With SevenNet-0 (machine-learned potential), we obtain for ScCu5 (#216) a unit cell volume (Z = 4) of 325.2 Å³.

Calculations on CuAu-I ordered InGaAs2 with CHGNet 0.3.0 (machine-learned potential) yield a unit cell volume of 106.7 Å³ and a number of formula units Z of 1.

Calculations on InGaN2 (R-3m) with GFN1-xTB (tight binding) yield a unit cell volume (hexagonal axes, 12 atoms) of 151.0 Å³.

With DFT (r2SCAN), we obtain for Li2TaSbO6 (R3) a unit cell volume (hexagonal axes, 30 atoms) of 311.4 Å³.

Calculations on K2(BF4)F2 (#8) with DFT (r2SCAN) yield a unit cell volume (18 atoms) of 262.3 Å³.

Calculations on NiAg2Cu3 (C2/m) with DFT (PBEsol) yield a unit cell volume of 156.7 Å³, a number of atoms in the cell of 12 and a volume per atom of 13.05 Å³.

With r2SCAN+rVV10, we obtain for K3AsTe3 (#198) a unit cell volume of 1077 Å³ and a number of atoms in the cell of 28.

Calculations on Fe2AlSi (#123) with r2SCAN-L yield a unit cell volume of 43.35 Å³ and a number of formula units Z of 1.